{"formula": "La2IrAgZn4", "sg": "Amm2", "xc": "r2SCAN", "Fermi-level density of states [per eV per atom]": 0.49}